Calculated properties

formula & space group & method & result \\
\hline
rhombohedral Au$_{3}$Sn$_{2}$Pb & R32, no. 155 & DFT (r2SCAN) & min. optical phonon freq. at Γ (imag. as negative) 32.55 1/cm \\
trigonal Hf$_{2}$Ta$_{3}$VC$_{6}$ & P3m1, no. 156 & DFT (r2SCAN) & mean atomic volume 11 Å³ per atom \\